When n-type conduction in As8 Te9 (#166) is calculated with HSE06 with spin–orbit coupling, the Seebeck coefficient at 900 K (doping 1e+18 per cm³) is -42 μV/K, the Seebeck coefficient at 900 K (doping 1e+19 per cm³) is -50 μV/K and the Seebeck coefficient at 900 K (doping 1e+20 per cm³) is -103 μV/K.

We ran r²SCAN with spin–orbit coupling on n-type conduction in tetragonal SmVO4 (#141) and found that its Seebeck coefficient at 900 K (doping 1e+18 per cm³) is -656 μV/K, its Seebeck coefficient at 900 K (doping 1e+19 per cm³) is -458 μV/K, its Seebeck coefficient at 900 K (doping 1e+20 per cm³) is -264 μV/K and its Seebeck coefficient at 900 K (doping 1e+21 per cm³) is -99 μV/K.

We ran HSE06 with spin–orbit coupling on hole transport in Mg1 Mo2 O7 (#4) (remark: The holes are so heavy that they may hop rather than move in bands, which the calculation assumes) and found that its Seebeck coefficient at 900 K (doping 1e+18 per cm³) is 882 μV/K, its Seebeck coefficient at 900 K (doping 1e+19 per cm³) is 684 μV/K, its Seebeck coefficient at 900 K (doping 1e+20 per cm³) is 486 μV/K and its Seebeck coefficient at 900 K (doping 1e+21 per cm³) is 287 μV/K.

When electrons in Y2BeO4 (Pnma) is calculated with r²SCAN with spin–orbit coupling, the Seebeck coefficient at 900 K (doping 1e+18 per cm³) is -563 μV/K, the Seebeck coefficient at 900 K (doping 1e+19 per cm³) is -366 μV/K and the Seebeck coefficient at 900 K (doping 1e+20 per cm³) is -181 μV/K.

We ran r²SCAN with spin–orbit coupling on holes in ZnPt3O6 (Cmmm) (remark: The undoped crystal's own electrons and holes change the coefficient by 10 μV/K or more up to 10¹⁹ per cm³ at 600 K and up to 10²⁰ at 900 K, and the second set's often at heavier doping and lower temperature too. Those values hang on the gap, and on giving electrons and holes the same relaxation time. r2SCAN usually makes a gap too narrow. HSE06 gives these bands a gap of 1.12 eV) and found that its Seebeck coefficient at 900 K (doping 1e+18 per cm³) is 225 μV/K, its Seebeck coefficient at 900 K (doping 1e+19 per cm³) is 241 μV/K, its Seebeck coefficient at 900 K (doping 1e+20 per cm³) is 285 μV/K and its Seebeck coefficient at 900 K (doping 1e+21 per cm³) is 123 μV/K.

We ran r²SCAN with spin–orbit coupling on hole transport in As1 Pt5 Tl1 (#123) (remark: The undoped crystal's own electrons and holes change the coefficient by 10 μV/K or more up to 10²⁰ per cm³ at 300 K, up to 10²¹ at 600 K and up to 10²¹ at 900 K, and the second set's often at heavier doping and lower temperature too. Those values, of which some even have their sign reversed, hang on the overlap, and on giving electrons and holes the same relaxation time. r2SCAN can close a real gap. HSE06 gives these bands no gap) and found that its Seebeck coefficient at 900 K (doping 1e+18 per cm³) is -8 μV/K, its Seebeck coefficient at 900 K (doping 1e+19 per cm³) is -8 μV/K, its Seebeck coefficient at 900 K (doping 1e+20 per cm³) is -7 μV/K and its Seebeck coefficient at 900 K (doping 1e+21 per cm³) is 4 μV/K.

When hole transport in Mg1 Nb2 O6 (#12) is calculated with HSE06 with spin–orbit coupling, the Seebeck coefficient at 900 K (doping 1e+18 per cm³) is 870 μV/K, the Seebeck coefficient at 900 K (doping 1e+19 per cm³) is 671 μV/K, the Seebeck coefficient at 900 K (doping 1e+20 per cm³) is 473 μV/K and the Seebeck coefficient at 900 K (doping 1e+21 per cm³) is 277 μV/K.

When holes in SrTeS2 (C2/c) is calculated with r²SCAN with spin–orbit coupling (remark: The undoped crystal's own electrons and holes change the coefficient by 10 μV/K or more up to 10¹⁹ per cm³ at 900 K, and the second set's often at heavier doping and lower temperature too. Those values, of which some even have their sign reversed, hang on the gap, and on giving electrons and holes the same relaxation time. r2SCAN usually makes a gap too narrow. HSE06 gives these bands a gap of 1.45 eV), the Seebeck coefficient at 900 K (doping 1e+18 per cm³) is -214 μV/K, the Seebeck coefficient at 900 K (doping 1e+19 per cm³) is 510 μV/K, the Seebeck coefficient at 900 K (doping 1e+20 per cm³) is 394 μV/K and the Seebeck coefficient at 900 K (doping 1e+21 per cm³) is 195 μV/K.

When hole transport in S1 Se1 Sn2 (#31) is calculated with r²SCAN with spin–orbit coupling (remark: The undoped crystal's own electrons and holes change the coefficient by 10 μV/K or more up to 10¹⁸ per cm³ at 900 K, and the second set's often at heavier doping and lower temperature too. Those values hang on the gap, and on giving electrons and holes the same relaxation time. r2SCAN usually makes a gap too narrow. HSE06 gives these bands a gap of 1.01 eV), the Seebeck coefficient at 900 K (doping 1e+18 per cm³) is 388 μV/K, the Seebeck coefficient at 900 K (doping 1e+19 per cm³) is 422 μV/K, the Seebeck coefficient at 900 K (doping 1e+20 per cm³) is 232 μV/K and the Seebeck coefficient at 900 K (doping 1e+21 per cm³) is 88 μV/K.

We ran r²SCAN with spin–orbit coupling on holes in Cu2GaAlTe4 (I-42m) (remark: The undoped crystal's own electrons and holes change the coefficient by 10 μV/K or more up to 10¹⁸ per cm³ at 600 K and up to 10¹⁹ at 900 K, and the second set's often at heavier doping and lower temperature too. Those values, of which some even have their sign reversed, hang on the gap, and on giving electrons and holes the same relaxation time. r2SCAN usually makes a gap too narrow. HSE06 gives these bands a gap of 0.88 eV) and found that its Seebeck coefficient at 900 K (doping 1e+18 per cm³) is -73 μV/K, its Seebeck coefficient at 900 K (doping 1e+19 per cm³) is 210 μV/K, its Seebeck coefficient at 900 K (doping 1e+20 per cm³) is 234 μV/K and its Seebeck coefficient at 900 K (doping 1e+21 per cm³) is 107 μV/K.

When hole transport in In2 S5 Te1 (#1) is calculated with r²SCAN with spin–orbit coupling, the Seebeck coefficient at 900 K (doping 1e+18 per cm³) is 802 μV/K, the Seebeck coefficient at 900 K (doping 1e+19 per cm³) is 604 μV/K, the Seebeck coefficient at 900 K (doping 1e+20 per cm³) is 405 μV/K and the Seebeck coefficient at 900 K (doping 1e+21 per cm³) is 206 μV/K.

We ran r²SCAN with spin–orbit coupling on n-type conduction in α-Ge (remark: The undoped crystal's own electrons and holes change the coefficient by 10 μV/K or more up to 10¹⁸ per cm³ at 600 K and up to 10¹⁹ at 900 K, and the second set's often at heavier doping and lower temperature too. Those values hang on the gap, and on giving electrons and holes the same relaxation time. r2SCAN usually makes a gap too narrow. HSE06 gives these bands a gap of 0.69 eV) and found that its Seebeck coefficient at 900 K (doping 1e+18 per cm³) is -181 μV/K, its Seebeck coefficient at 900 K (doping 1e+19 per cm³) is -282 μV/K, its Seebeck coefficient at 900 K (doping 1e+20 per cm³) is -188 μV/K and its Seebeck coefficient at 900 K (doping 1e+21 per cm³) is -88 μV/K.